Simulation summary

Cs₂Te₅ [#63], free carriers (electrons) by HSE06 + spin-orbit coupling -> highest power factor over relaxation time (with a coefficient of at least 100 microvolt per K, 300 K) 7.9 ×10¹⁰ W/(m K² s)
HfGa [#57] by r2SCAN -> bulk modulus 128 GPa
C₆H₆Br₃N [#11] by r2SCAN+rVV10 -> energy above hull 183 meV/atom, cohesive energy 4.45 eV/atom, density 2.52 g/cm³
I41/amd Sn(110) on Pnma Ni3B(001) by r2SCAN+rVV10 -> work of separation 3.12 J/m², shortest distance across 2.46 Å, contact potential -0.299 eV
Hf₅ZrO₆ [#174] by PBEsol -> longitudinal speed of sound in a polycrystal 5.755 km/s, transverse speed of sound in a polycrystal 3.317 km/s, elastic Debye temperature 474.9 K
ZnBeGe2N4 [I-4], interstitial C by r2SCAN -> volume that one added C atom takes up 13.5 Å³, change of the cell's net moment with one C atom added 0.00 μB
Ca4Ir4Ru3Au [P2/m] by r2SCAN -> mean distance from Au to its 12 nearest neighbours 2.926 Å, mean distance from Ru to its 12 nearest neighbours 2.901 Å
RuCoPbO₆ [#149], pressure: 6 GPa by MACE-MPA-0 (machine-learned potential) -> lowest optical phonon at the zone centre (negative if imaginary) 66.39 cm⁻¹
BeZn₄Se₅ [#82] by PET-OMAD-S (machine-learned potential) -> elastic constant C44 43.13 GPa, Poisson's ratio (Hill average) 0.288, longitudinal speed of sound in a polycrystal 4.523 km/s, transverse speed of sound in a polycrystal 2.467 km/s, elastic Debye temperature 296.3 K
CsKNi2Cl8 [R-3] by HSE06 -> calculated band gap 2.7 eV
AlCrF₅ [#71] by r2SCAN+U -> energy of formation -3.4 eV per atom
Ca3ZnO [Pm-3m], +1% biaxial strain in the (110) plane by HSE06 -> density of states within about 0.2 eV of the Fermi level 0.440 states/eV per atom, energy relative to the unstrained cell 1.200 meV/atom, mean in-plane stress, positive in tension 0.930 GPa
rock salt RbF by r2SCANh -> Debye temperature 227 K [observed: Debye temperature = 212 K (NaCl structure, 298 K, from elastic constants)]
MgMnSc₂O₆ [#148] by r2SCAN + spin-orbit coupling -> magnetic anisotropy constant -0.055 MJ/m³, magnetic anisotropy energy -0.036 meV per magnetic atom, spin magnetisation 0.33 T
LaPaN₂Te [#107], at T = 300 K by r2SCAN -> lattice thermal conductivity within one 100 nm grain (a) 8.6 W/(m K), lattice thermal conductivity within one 100 nm grain (b) 8.6 W/(m K), lattice thermal conductivity within one 100 nm grain (c) 1.4 W/(m K)
Zr₂ZnAl [#139], (100) surface plane, d_slab = 8.6 Å by HISS -> calculated band gap 0.0 eV